{"formula": "Cu3Te4W", "sg": "P-43m, No. 215", "xc": "r2SCAN+rVV10", "formation energy [eV per atom]": -0.01}
{"formula": "Eu2IP", "sg": "R-3m, No. 166", "xc": "r2SCAN+rVV10", "states at the Fermi level per eV per atom of its element (Eu 5d)": 0.052, "states at the Fermi level per eV per atom of its element (Eu 4f)": 0.73, "states at the Fermi level per eV per atom of its element (P 3p)": 0.043, "states at the Fermi level per eV per atom of its element (I 5p)": 0.016}
{"formula": "GaS3Sc", "sg": "Pnma, No. 62", "case": "at 600 K", "xc": "r²SCAN", "lattice thermal conductivity (a) [W/(m K)]": 2.5, "lattice thermal conductivity (b) [W/(m K)]": 7.8, "lattice thermal conductivity (c) [W/(m K)]": 3.0}
{"formula": "Al2Co2Ni3", "sg": "C2/m, No. 12", "case": "(001)-oriented surface, 11.2 Å film", "xc": "HSE", "calculated band gap [eV]": 0.00}